Formula, Symmetry, Functional, Result
H1 Li1, "P42/mnm, no. 136", PBE, conventional cell volume 81.44 Å³; number of atoms in the cell 8; volume per atom 10.18 Å³
Fr2 S6 U3, "C2/m, no. 12", r²SCAN+rVV10, conventional cell volume (22 atoms) 730.2 Å³; volume per atom 33.19 Å³
Ga1 Zn3 Zr3, "Imm2, no. 44", r2SCAN, conventional cell volume (Z = 2) 254.1 Å³
TiSnN2H2, P4mm, r2SCAN, conventional cell volume 63.93 Å³; number of atoms in the cell 6
N1 Ta1 W1, "P4/nmm, no. 129", HSE06, conventional cell volume 73.86 Å³; number of atoms in the cell 6; volume per atom 12.31 Å³
Pd1 Ti1 Zn2, "Imm2, no. 44", WC, conventional cell volume 113.6 Å³; number of formula units Z 2
Cd1 Te4 Zn3, "Amm2, no. 38", r2SCAN, conventional cell volume 508.5 Å³; number of atoms in the cell 16; volume per atom 31.78 Å³
rock-salt HgS, Fm-3m, MACE-MPA-0 (machine-learned potential), conventional cell volume (8 atoms) 175.0 Å³; volume per atom 21.87 Å³
MgSn2Se3, C2/c, HSE06, conventional cell volume 606.7 Å³; number of formula units Z 4; volume per atom 25.28 Å³
LaCoSi2, Cmcm, r2SCAN, conventional cell volume 286.1 Å³; number of formula units Z 4
Ga1 In1 N2, "P3m1, no. 156", r2SCAN, conventional cell volume 54.03 Å³; number of formula units Z 1
Ag1 Ge3 Pt4 Y2, "P-4m2, no. 115", r2SCAN, conventional cell volume (10 atoms) 186.1 Å³
rhombohedral CsGeBr3, -, PBEsol, "conventional cell volume (hexagonal axes, 15 atoms) 495.6 Å³; volume per atom 33.04 Å³"
CrTa2O6, P42/mnm, r²SCAN+rVV10, conventional cell volume 199.3 Å³; number of atoms in the cell 18; volume per atom 11.07 Å³
WZ InP, -, PET-MAD-S 1.6 (machine-learned potential), conventional cell volume 102.9 Å³; number of atoms in the cell 4
CsMnRuO6, P-31m, PET-OMat-S (machine-learned potential), conventional cell volume (Z = 2) 309.7 Å³